Simulation summary

1. PtRuTi4Si4 (space group C2/m): rSCAN electronic density of states near the Fermi level (within about 0.4 eV) 0.690 states/eV per atom
2. (11-20) NiTaSi surface (space group R-3m), film 3.9 angstroms in thickness: MS-B86bl work function φ 4.22 eV
3. Pt15HfMg4 (space group P4/mmm): DFT (r2SCAN) cell volume per atom 15.3 Å3/atom
4. NaSrPS4 (space group P21/m), (10-1) surface: r2SCAN+rVV10 γ_surf 0.35 J m-2
5. ZrHfSrBaO6 (space group F-43m): hybrid DFT (HSE06) theoretical direct band gap 5.00 eV
6. MgCs3Br5 (space group I4/mcm): r2SCAN+rVV10 shifted to the HSE06 gap zero-frequency electronic refractive index 1.69, ε∞ 2.86, refractive index at 589 nm 1.72, zero-frequency electronic birefringence Δn(0) 0.002, optical anisotropy Δn (589 nm) 0.003, Abbe number 38
7. SnHg3Se2F6 (space group C2/m): DFT (r2SCAN) E_f -1.73 eV per atom
8. Zr2Pt2Ag (space group P4/mbm): DFT (r2SCAN) imaginary part of the dielectric constant due to interband transitions at 3 eV 14, imaginary part of the dielectric constant due to interband transitions at 5 eV 9.0